Computed values

| crystal | space group | functional | remark | total magnetic moment [μB/formula unit] |
|---|---|---|---|---|
| CeAsS | Pnma, No. 62 | DFT (r2SCAN) | the magnetic order is undecided | 0.00 |
| Mn₂CoO₄ | Fd3̄m, No. 227 | WC | not the ground state | 7.0 |
| Sm₂CaS₂F₄ | I4/mmm, No. 139 | DFT (PBE) | 4f moments left out | 0.00 |
| PtFe₃ | Fm3̄m, No. 225 | DFT (r2SCAN) | - | 9.39 |
| Cd₁₁Hg₃ | Immm, No. 71 | DFT (r2SCAN) | - | 0.00 |
| Zn2Au2O3 | C2/c | DFT (r2SCAN) | - | 0.00 |
| Rh₅NiTiHf | P4/mmm, No. 123 | DFT (PBEsol) | - | 0.00 |
| W₁₃Ta₃Rb₃S₃₂ | P6̄, No. 174 | r2SCAN+rVV10 | - | 0.00 |
| Zn₂CuLuTe₃Se | R3m, No. 160 | r2SCAN+rVV10 | - | 0.00 |
| BiScO4 | P2/c | DFT (r2SCAN) | - | 0.00 |
| Th5Ni2Sb4Te4 | I-4 | r2SCAN+rVV10 | - | 0.00 |
| MnMgCs₂H₆ | P3̄m1, No. 164 | DFT (r2SCAN) | - | 0.00 |
| Au2Hf2MnF14 | C2/m | PBE+U | another spin order may be lower | 5.00 |
| V₂As | I4/mmm, No. 139 | DFT (r2SCAN) | - | 0.00 |
| Sc₄Ni₅Mg₁₀O₂₁ | C2/m, No. 12 | hybrid DFT (HSE06) | the magnetic order is undecided | 6.0 |
| NiPtFe₂ | Cmmm, No. 65 | DFT (PBE) | another spin order may be lower | 6.46 |
| Ni₂NpGe₂ | P4/mmm, No. 123 | DFT (PBEsol) | - | 0.04 |
| Ti₃HfO₅ | Cm, No. 8 | r2SCAN+U | - | 0.00 |
| Fe₃Nb | Fm3̄m, No. 225 | DFT (PBEsol) | - | 5.11 |
| ReV₂C | P6₃/mmc, No. 194 | DFT (r2SCAN) | - | 0.00 |
| Fe₂CrMgB₄ | Pmmm, No. 47 | DFT-LDA | other calculations of this phase find no net moment | 1.93 |
| Sn₂CoAg₅ | R3m, No. 160 | hybrid DFT (HSE06) | another spin order may be lower | 2.04 |
| BaLa2ZnO5 | I4/mcm | hybrid DFT (HSE06) | - | 0.00 |
| RuCo₂Ir₁₂ | I4/m, No. 87 | DFT (r2SCAN) | doubtful: two programs disagree under PBEsol; another spin order may be lower | 4.47 |
| ZnMg₂O₃ | P2₁/m, No. 11 | r2SCAN+rVV10 | - | 0.00 |
| AgPt₂P | Cmcm, No. 63 | DFT (r2SCAN) | - | 0.00 |
| NiCu₂MnTe₄ | P4̄2m, No. 111 | hybrid DFT (HSE06) | - | 0.00 |
| V₂TaS₆ | R3̄, No. 148 | hybrid DFT (HSE06) | another spin order may be lower | 3.00 |
| V₂₄AlBi₇O₇₂ | C2, No. 5 | DFT (r2SCAN) | - | 0.00 |
| FeGd₂B₆ | Pmma, No. 51 | DFT (PBE) | - | 14.01 |
| Ni₅CrP | P4/mmm, No. 123 | OFR2 | - | 3.07 |
| AuLiS₂ | P4₂/mmc, No. 131 | DFT (r2SCAN) | - | 0.00 |